DFT results

Fm-3m Rh(111) on C2/c CaGa4O7(100)
functional: r2SCAN+rVV10
remark: this method failed a lab check: work of separation
work of separation: 2.00 J/m²

intermetallic Ti₃WAl₄ (C2, No. 5)
functional: PBEsol
lowest optical phonon at the zone centre (negative if imaginary): 48.38 cm⁻¹

Pd8In2Bi (P4/mmm)
functional: r2SCAN
permittivity at 633 nm (ε1): -11
permittivity at 633 nm (ε2): 23

magnesium molybdenum oxide Mg₂Mo₃O₈ (R3m, No. 160)
functional: HSE06
calculated band gap: 2.5 eV

antimony trichloride (Pnma, No. 62)
functional: r2SCAN+rVV10
bulk modulus: 11 GPa

intermetallic Li₃NdBi₂ (P3̄m1, No. 164)
functional: r2SCAN
elastic constant (C11): 88.5 GPa
elastic constant (C12): 15.7 GPa
elastic constant (C13): 18.3 GPa
elastic constant (C33): 81.2 GPa
elastic constant (C44): 31.7 GPa
elastic constant (C14): -15.5 GPa

a-ZrO₂–ZnO–Nb₂O₅–TeO₂ (79 mol% ZrO₂, 13.3 mol% ZnO, 2.6 mol% Nb₂O₅, 5.1 mol% TeO₂)
functional: r2SCAN+rVV10
remark: a learned potential made the glass
density: 5.43 g/cm³

palladium platinum germanide PdPtGe (P6₃mc, No. 186), +2.4% biaxial strain in the (0001) plane
functional: AM05
volume: 16 Å³/atom

HoY3Fe4Ge8O28 (P1), interstitial Si
functional: r2SCAN+U
remark: with the framework broken
binding energy of one added Si atom: 2.23 eV

chalcopyrite silver aluminum telluride
functional: HSE06
lattice thermal conductivity along a at 300 K by the Boltzmann equation in HSE06: 2.04 W/(m K)
lattice thermal conductivity along b at 300 K by the Boltzmann equation in HSE06: 2.04 W/(m K)
lattice thermal conductivity along c at 300 K by the Boltzmann equation in HSE06: 1.90 W/(m K)
free path beyond which half of the heat is carried at 300 K by the Boltzmann equation in HSE06: 90.1 nm
mean lattice thermal conductivity with one isotope of each element at 300 K by the Boltzmann equation in HSE06: 2.00 W/(m K)
share of the heat-carrying phonons' scattering that is by four-phonon collisions at 300 K by the Boltzmann equation in HSE06: 21.1 %

vanadium boride V₃B₄ (Immm, No. 71), (001) surface plane, terminated by V over B
functional: r2SCAN
outer atoms move out from slab middle (V): -0.08 Å

K2LiPaO4 (P2/m)
functional: r2SCAN
distance to the next valence band: 0.71 eV